{"formula": "CuMgHg2GaTe5", "sg": "C2", "xc": "DFT (r2SCAN)", "cell volume per atom [A^3/atom]": 31.7}
{"formula": "Ti6GeSb2", "sg": "P-62m", "xc": "DFT (r2SCAN)", "interband contribution to ε2 at 3 eV": 14, "interband contribution to ε2 at 5 eV": 11}
{"formula": "La4NiCd(211) surface", "sg": "F-43m", "case": "NM calculation", "xc": "DFT (r2SCAN)", "surface energy σ [J m-2]": 0.88}
{"formula": "CaPdCuGa", "sg": "R3m", "xc": "hybrid DFT (HSE06)", "electronic density of states near the Fermi level (within about 0.2 eV) [states/eV per atom]": 0.386, "Fermi-surface average of vF [10⁵ m/s]": 8.608}
{"formula": "TaIrGe", "sg": "F-43m", "case": "+2.4% biaxial strain in the (110) plane", "xc": "SevenNet-l3i5 (machine-learned potential)", "E_strained − E_unstrained [meV atom⁻¹]": 14.21, "average in-plane stress (tensile positive) [GPa]": 5.137}
{"formula": "TaOsZnAl", "sg": "F-43m", "case": "temperature: 300", "xc": "Boltzmann equation in r²SCAN", "orientationally averaged κ_lat at 300 K from r2SCAN [W m-1 K-1]": 5.7, "minimum over directions of the lattice thermal conductivity κl at 300 K from r2SCAN Boltzmann transport [W m-1 K-1]": 5.67, "anisotropy factor κ_lat(max)/κ_lat(min) at T = 300 K from the BTE with the r2SCAN meta-GGA": 1.00, "mean relative phonon linewidth at 300 K (BTE, r2SCAN) [%]": 1.60, "off-diagonal share of the lattice thermal conductivity at 300 K from r2SCAN Boltzmann transport [%]": 4.81}
{"formula": "Cu2SiS3", "sg": "Cm", "case": "Cl substituting for S (next to 3 Cu and 1 Si), 1 in 18", "xc": "DFT (r2SCAN)", "net magnetic moment of the simulation cell (spin only) [μ_B]": 1, "largest single-site spin moment (m_max) [μ_B]": 0.205}
{"formula": "CsNaZnS2", "sg": "C2/c", "xc": "DFT (PBEsol)", "cell volume per atom [A^3/atom]": 25.8}
{"formula": "YbAs", "sg": "Fm-3m", "xc": "revTPSS", "elastic stiffness constant C33 [GPa]": 166, "elastic stiffness constant C44 [GPa]": 18.3, "elastic stiffness constant C66 [GPa]": 18.3, "lab value": "C44 47 GPa (NaCl structure, single crystal, Brillouin scattering)"}
{"formula": "LaSbO4", "sg": "P21/c", "case": "interstitial antimony (Sb_i), optimal growth conditions for forming the defect", "xc": "r²SCAN with HSE06 band edges", "remark": "further charges may be stable", "defect formation energy at mid-gap [eV]": 2.21}
{"formula": "MnCo2Al", "sg": "Fm-3m", "case": "titanium dopant on a manganese site (Ti_Mn), 1 of 8 replaced", "xc": "PBEsol+DMFT", "largest long-lived d-shell local moment in the paramagnetic state [μ_B]": 3.222, "maximum short-time (τ = 0) d-shell moment [μ_B]": 3.448}
{"formula": "AgMnSnSe4", "sg": "Imma", "xc": "r²SCAN + SOC", "anisotropy constant K [MJ/m³]": 0.78, "anisotropy energy E_ani [meV per magnetic atom]": 0.83, "magnetocrystalline anisotropy field μ₀H_A [T]": 7.3, "magnetic hardness parameter κ": 3.67, "BH_max limit [kJ/m³]": 15, "magnetization due to electron spin [T]": 0.27}
{"formula": "BiGeTe3", "sg": "P-31m", "xc": "Meep, on r²SCAN+rVV10 with the gap of HSE06", "metalens zone efficiency at 633 nm [%]": 9.6}
{"formula": "Mg2MoO4", "sg": "P4122", "xc": "r²SCAN+U", "bulk elastic modulus [GPa]": 151}
{"formula": "SrNbO2N", "sg": "P4mm", "xc": "r²SCAN shifted to the HSE06 gap", "threshold energy for direct absorption of 1 per micrometer [eV]": 3.62, "computed E_onset − Eg [eV]": 0.62, "threshold energy for direct absorption of 10 per micrometer [eV]": 4.92, "absorption coefficient at 589 nm from direct transitions [per μm]": 0.00, "ideal solar cell efficiency for a 0.5 μm thick absorber with direct absorption only [%]": 0.6}
{"formula": "Mg2VI6", "sg": "P-31m", "xc": "hybrid DFT (HSE06)", "computed min. direct gap [eV]": 4.02, "computed band gap in the presence of spin-orbit coupling [eV]": 3.93}
{"formula": "C4H12Cl2PdS2", "sg": "P21/c", "xc": "r²SCAN+rVV10", "hole effective mass along the a axis [m₀]": 13}
{"formula": "Cu3MnGa2Se6", "sg": "Fdd2", "xc": "DFT (r2SCAN)", "DOS at EF [per eV per atom]": 0.25}
{"formula": "Hf24Mo8C32O", "sg": "Cm", "case": "NM calculation", "xc": "DFT (r2SCAN)", "cell volume per atom [A^3/atom]": 11.9}
{"formula": "V3Cr2B6(131) surface", "sg": "Cmmm", "case": "NM calculation", "xc": "DFT (r2SCAN)", "work function [eV]": 4.82}
{"formula": "Ba4SrO5", "sg": "I4/m", "xc": "DFT (r2SCAN)", "ρ [g/cc]": 5.82, "energy relative to the most stable decomposition products [meV atom⁻¹]": 15, "cohesive energy per atom [eV/atom]": 5.20}
{"formula": "Li31Zr16N31", "sg": "P3m1", "xc": "DFT (r2SCAN)", "net spin moment [μ_B/atom]": 0.00}
{"formula": "CuZn2AlSe4", "sg": "I-42m", "case": "vacant aluminum site (Va_Al)", "xc": "r²SCAN with HSE06 band edges", "remark": "further charges may be stable", "(2−/3−) thermodynamic transition level above the valence band edge [eV]": 1.70, "(2−/3−) thermodynamic transition level below the conduction band edge [eV]": 0.54}
{"formula": "Nb4GeB2As", "sg": "P-6m2", "xc": "DFT (r2SCAN)", "remark": "metallic, and in good metals electrons carry most of the heat", "bulk-to-shear modulus ratio": 1.72, "compressional wave velocity [km/s]": 6.72, "vt [km/s]": 3.85, "mean sound velocity vm [km/s]": 4.28, "Debye temperature [K]": 517, "lower limit of lattice thermal conductivity [W m-1 K-1]": 1.3}